Computed values

Pt2SeO5 (No. 156) by r²SCAN+rVV10 → net spin moment 0.0 Bohr magnetons per atom
NaCl-type cerium monoarsenide by r²SCAN+rVV10 → net spin moment 0.5 Bohr magnetons per atom
lutetium uranium oxide (Lu3U2O10) (No. 12) by r²SCAN+U → net spin moment 0.1 Bohr magnetons per atom
MgRu4Ga12 intermetallic (No. 38) by r2SCAN → net spin moment 0.0 Bohr magnetons per atom
potassium barium tungsten oxide (KBa2WO6) (No. 14) by r2SCAN → net spin moment 0.1 Bohr magnetons per atom
lithium cobalt gallium sulfide (LiCo2GaS4) (No. 121) by PBEsol+SOC → net spin moment 0.0 Bohr magnetons per atom
Fe3N (P6322) by HSE12 → net spin moment 2.4 Bohr magnetons per atom [measured: saturation moment per atom = 1.51 μB (average per Fe atom)]
TaVN3 (Pnma) by r2SCAN → net spin moment 0.0 Bohr magnetons per atom
CoNi8 intermetallic (No. 63) by r2SCAN → net spin moment 0.9 Bohr magnetons per atom
cobalt nickel boride (CoNi7B4) (No. 38), under uniaxial strain of +1% in the [001] direction by r2SCAN → net spin moment 0.1 Bohr magnetons per atom
Ba2SnSbN (No. 160) by rev-vdW-DF2 → net spin moment 0.0 Bohr magnetons per atom
Ir3Ge7-type trimolybdenum heptaantimonide by r2SCAN → net spin moment 0.0 Bohr magnetons per atom